PbGe2I6 [R-3m, no. 166] was studied in r²SCAN+rVV10, where its volume of the unit cell (hexagonal axes) equals 1015 Å³, its number of atoms in the cell equals 27 and its volume per atom equals 37.59 Å³.